crystal & space group & method & unit cell volume (24 atoms) [Å³] & volume per atom [Å³] \\
\hline
HgZn2Te3 & Cc, No. 9 & DFT (r2SCAN) & 734.6 & 30.61 \\